Simulation summary

| Crystal | Space group | Functional | Result |
|---|---|---|---|
| Ba2AuCdPb6 | Amm2 | r2SCAN | volume of the unit cell 656.2 Å³; number of formula units Z 2; volume per atom 32.81 Å³ |
| Ni₆CdAlC₂ | P4/mmm, #123 | PBE | unit-cell volume (Z = 1) 111.1 Å³ |
| Sr₄O₂(SO₄)S | C222, #21 | r2SCAN | volume of the conventional unit cell (Z = 2) 460.6 Å³ |
| K₄CuO₂I₂ | Fmmm, #69 | r2SCAN+rVV10 | conventional cell volume (72 atoms) 2067 Å³ |
| TaWN₂ | Imm2, #44 | r2SCAN | volume of the conventional unit cell 167.4 Å³; number of formula units Z 4 |
| PbB₂Se₄ | I422, #97 | LDA | cell volume 292.4 Å³; number of atoms in the cell 14 |
| CsK₃Li₂Sb₂ | Pm, #6 | PBEsol | unit-cell volume 292.0 Å³; number of formula units Z 1; volume per atom 36.50 Å³ |
| Ta₂HfSi₂C₅ | P3m1, #156 | PET-MAD-S 1.6 (machine-learned potential) | volume of the unit cell (10 atoms) 129.3 Å³ |
| mercury(II) telluride | F4̄3m, #216 | r2SCAN+rVV10 | cell volume V (Z = 4) 277.9 Å³; volume per atom 34.74 Å³ |
| CsRbTeCl4Br2 | I-4m2 | PBEsol | unit cell volume 579.6 Å³; number of formula units Z 2 |
| Ta₂NbCN₂ | Cm, #8 | r2SCAN | volume of the unit cell (Z = 2) 132.0 Å³ |
| cubic potassium metaaluminate | - | PBEsol | unit-cell volume (32 atoms) 513.8 Å³ |
| NaBiS2 | Fdd2 | PBEsol | unit cell volume (32 atoms) 738.1 Å³ |
| PbSi₂ | P3m1, #156 | PET-OMat-S (machine-learned potential) | cell volume 162.3 Å³; number of formula units Z 2 |
| Fr₂NaPuCl₆ | Fm3̄m, #225 | r2SCAN+U | unit cell volume 1316 Å³; number of formula units Z 4; volume per atom 32.91 Å³ |
| chromium monogermanide | C2/m, #12 | r2SCAN | unit cell volume 244.8 Å³; number of formula units Z 8 |